Computed values

| formula | space group | functional | remark | result |
|---|---|---|---|---|
| tetragonal MoMnAs | #129 | PET-OMat-S (machine-learned potential) | not the ground state | unit cell volume 93.69 Å³; number of atoms in the cell 6 |
| BaLaZn4 | P6/mmm | DFT (r2SCAN) | - | unit cell volume (Z = 1) 152.5 Å³ |
| trigonal ReMoWSe9 | #156 | rSCAN | - | unit cell volume (Z = 1) 369.6 Å³; volume per atom 30.80 Å³ |
| orthorhombic Cs2PdBi2 | #63 | r2SCAN+D3(BJ) | - | unit cell volume (Z = 4) 805.1 Å³ |